1. BaCdSi2O6 (C2/c): r²SCAN unit cell volume (Z = 4) 536.4 Å³, volume per atom 13.41 Å³
2. Ni2Cu3Al5 (P4/mmm): LDA unit cell volume 119.4 Å³, number of atoms in the cell 10
3. Zn5Ge3O8 (Cm): rev-vdW-DF2 unit cell volume (Z = 2) 409.2 Å³
4. SmCo2B2 (I4/mmm): r²SCAN unit cell volume 122.8 Å³, number of formula units Z 2
5. YAuO2 (R-3m): r²SCAN unit cell volume (hexagonal axes) 198.0 Å³, number of formula units Z 3
6. Na2NbPO6 (R32): PBE unit cell volume (hexagonal axes, 30 atoms) 455.4 Å³
7. FrAgF5 (C2/m): r²SCAN unit cell volume 260.1 Å³, number of formula units Z 2
8. CaZn5 (P6/mmm): LDA unit cell volume 95.05 Å³, number of formula units Z 1
9. Mg5Ga2 (Ibam): r²SCAN unit cell volume 564.2 Å³, number of atoms in the cell 28, volume per atom 20.15 Å³
10. rock-salt SnAs: r²SCAN+rVV10 unit cell volume 187.6 Å³, number of atoms in the cell 8
11. C40 TaSi2: PBE unit cell volume 132.0 Å³, number of atoms in the cell 9
12. Cu2SnTaTe5 (P-1): r²SCAN+rVV10 unit cell volume 2068 Å³, number of formula units Z 8, volume per atom 28.72 Å³
13. spinel-type K2Zn(CN)4: SCAN unit cell volume 1929 Å³, number of atoms in the cell 88
14. SrMg3TiN4 (Cm): r²SCAN unit cell volume 241.2 Å³, number of formula units Z 2, volume per atom 13.40 Å³
15. olivine-type Tm2ZnS4: BEEF-vdW unit cell volume (Z = 4) 662.2 Å³
16. TlTaO3 (Pm-3m): r²SCANh unit cell volume 65.70 Å³, number of formula units Z 1